A (11$\bar{2}$0)-oriented surface of Sr$_2$TeBr$_2$ (P$\bar{3}$m1) (9.5 Å thick layer) was studied in WC, where its VBM depth below vacuum equals 5.12 eV.

Within r²SCAN, ScCu$_3$Se$_3$ (R$\bar{3}$) is found to have a shear modulus of 33 GPa and a Young's modulus E of 86 GPa.

PdNiSrAs$_2$ (I$\bar{4}$m2) was studied in r²SCAN, where its L* (CIELAB colour) equals 75, its CIE 1976 a* coordinate equals -3, its b* (CIELAB color) equals 10 and its CIE 1976 a,b chroma equals 11.

Within r2SCAN+U, Na3Mg2WO6 (C2/m) is found to have a Neel temperature of 8.3 K, a mean-field critical temperature of 12 K, a paramagnetic Curie temperature θ$_p$ of 5.8 K, a width of the magnon spectrum of 11 meV, a spin-wave velocity along the fastest direction of 1.9 km s⁻¹ and a lowest magnon velocity of 0.80 km s⁻¹.

AgTl$_2$K$_3$Cl$_6$ (C2/m) was studied in r2SCAN+rVV10 shifted to the HSE06 gap, where its refractive index extrapolated to infinite wavelength equals 1.80, its ε$_∞$ equals 3.23, its index of refraction at 589 nm equals 1.84, its Δn (long-wavelength limit) equals 0.018, its birefringence value (Δn) at λ = 589 nm equals 0.020 and its ν$_d$ equals 29.

Within DD-RSH-CAM, Ca$_\text{Y}$ in orthorhombic YF$_3$ (Pnma) (remark: further charges may be stable) is found to have a zero-phonon energy for electron capture at a centre of charge 0 of 10.18 eV, a Franck-Condon shift d$_{FC}$ for capture of an electron by a center of charge 0 of 2.11 eV, a mean phonon energy ħω for electron capture at q = 0 of 40 meV, a lower bound on the Huang–Rhys factor S for electron capture in charge state 0 of 52.2, a classical barrier for nonradiative electron capture in the 0 charge state of 7.73 eV and a luminescence band maximum for radiative capture of an electron by the defect with charge 0 of 8.07 eV.

Within HSE06+BSE, ordered Si$_{0.5}$Ge$_{0.5}$O$_2$ (I$\bar{4}$) (shear strain of +5.4% between the [100] and [001] directions) is found to have a lowest direct exciton binding energy of 1.473 eV and a RI at 589 nm (incl. excitons) of 1.643.

Within r2SCAN+rVV10, LaCoSn2Bi (P4/mmm) is found to have a V$_{zz}$ at the La nucleus of 11.6 ×10²¹ V/m², a η$_Q$(La) of 0.00, a La quadrupolar coupling constant C$_Q$ (absolute value) of 57.7 MHz, a highest zero-field quadrupole resonance frequency of the La nuclei of 12.4 MHz, a V$_{zz}$ at the Co nucleus of 8.08 ×10²¹ V/m² and a η$_Q$(Co) of 0.00.